DFT results

trigonal Ba₃Ti₂MnO₉ (P3̄m1, No. 164) by PBEsol+SOC (remark: other calculations of this phase find no net moment) → total spin moment per formula unit 3.00 μB
tetragonal Ti₃Co₄Ga (P4/mmm, No. 123) by r²SCAN → total spin moment per formula unit 2.97 μB
tetragonal LaFeTi₂O₆ (I4̄2m, No. 121) by PBE+U (remark: another spin order may be lower) → total spin moment per formula unit 3.77 μB
cubic Ti₆AlGaC (F4̄3m, No. 216) by r²SCAN (remark: another spin order may be lower) → total spin moment per formula unit 2.46 μB